First-principles data

Calculations on TiHfSi (space group I4/mmm, No. 139) with PBEsol yield a VRH Poisson's ratio of 0.287.
Calculations on pyrite-type MgSe2 with r2SCAN yield a VRH Poisson's ratio of 0.246, a longitudinal sound velocity v_l (polycrystalline) of 4.747 km s⁻¹, a transverse elastic wave velocity in the polycrystal of 2.756 km s⁻¹ and a θ_D from elastic constants of 322.4 K.
With PET-OMAD-S (machine-learned potential), we obtain for Sr2NiSbO6 (space group Fm-3m) a VRH Poisson's ratio of 0.264, a longitudinal sound velocity v_l (polycrystalline) of 6.546 km s⁻¹, a transverse elastic wave velocity in the polycrystal of 3.706 km s⁻¹ and a θ_D from elastic constants of 536.5 K.
With HSE06, we obtain for SnHf6Si (space group Pm-3, No. 200) (on the lattice of Hf6WSi) a VRH Poisson's ratio of 0.324, a longitudinal sound velocity v_l (polycrystalline) of 3.973 km s⁻¹, a transverse elastic wave velocity in the polycrystal of 2.028 km s⁻¹ and a θ_D from elastic constants of 248.0 K.
Calculations on CuRuAlCo (space group I4/mmm, No. 139) with PBEsol yield a VRH Poisson's ratio of 0.342.
With PBEsol, we obtain for AlSbO4 (space group I-4, No. 82) (remark: doubtful: two programs disagree under PBEsol) a VRH Poisson's ratio of 0.219.
Calculations on CsCl-type RuSc with PET-OMAD-S (machine-learned potential) yield a VRH Poisson's ratio of 0.345, a longitudinal sound velocity v_l (polycrystalline) of 5.190 km s⁻¹, a transverse elastic wave velocity in the polycrystal of 2.525 km s⁻¹ and a θ_D from elastic constants of 336.3 K.
In the lab, PbF2 (Fm-3m) shows a Poisson's ratio of 0.334 (fluorite, 298 K, Hill average of single-crystal elastic constants, resonance), a longitudinal speed of sound of 3.431 km/s (fluorite, 300 K, Hill average of single-crystal elastic constants, ultrasonic pulse), a transverse speed of sound of 1.72 km/s (fluorite, polycrystal) and a Debye temperature of 218 K (β). Calculations on cubic PbF2 with PET-OMAD-S (machine-learned potential) yield a VRH Poisson's ratio of 0.371, a longitudinal sound velocity v_l (polycrystalline) of 3.425 km s⁻¹, a transverse elastic wave velocity in the polycrystal of 1.551 km s⁻¹ and a θ_D from elastic constants of 202.1 K.